Calculated properties

Crystal, Space group, Method, Remark, Result
tetragonal BaCdCuAs2, I-4m2, r2SCAN meta-GGA, -, volume of the unit cell (Z = 2) 236.2 Å³
trigonal Se, P3121, DFT (PBEsol), doubtful: it relaxed to a cell whose proportions differ from the given one's by over 8%, volume of the unit cell (3 atoms) 72.00 Å³; volume per atom 24.00 Å³
Co2CuSn, Fm-3m, AM05, -, volume of the unit cell (Z = 4) 202.5 Å³
Ni4Al3Si, Im-3m, r2SCAN meta-GGA, -, volume of the unit cell 182.9 Å³; number of formula units Z 2
Pb2HgSeTe2, I4/mmm, r2SCAN meta-GGA, -, volume of the unit cell (Z = 2) 386.7 Å³
tetragonal Fe5RuBe4Si6, I4/mmm, r2SCAN meta-GGA, -, volume of the unit cell (Z = 2) 320.6 Å³; volume per atom 10.02 Å³
tetragonal uranium diarsenide (UAs2), P4/nmm, HSEsol, -, volume of the unit cell 128.1 Å³; number of formula units Z 2
InAl3P2SbAs, Cm, r2SCAN meta-GGA, -, volume of the unit cell 390.2 Å³; number of formula units Z 2; volume per atom 24.39 Å³